Simulation summary

C<sub>6</sub>H<sub>8</sub>N<sub>2</sub> (P2<sub>1</sub>/c, No. 14) | HSE06+D3 | unit-cell volume (32 atoms) 284.8 Å³
Co<sub>2</sub>TiSnO<sub>6</sub> (R3, No. 146) | DFT (PBEsol) | cell volume (hexagonal axes, Z = 3) 317.4 Å³
Tl<sub>6</sub>SeI<sub>4</sub> (P4/mnc, No. 128) | r2SCAN+rVV10 | cell volume V (Z = 2) 807.6 Å³
ordered Rb<sub>1.5</sub>K<sub>0.5</sub>CuP (Pm, No. 6) | PET-MAD-S 1.6+D3(BJ) (machine-learned potential) | volume of the unit cell 220.4 Å³ | number of atoms in the cell 8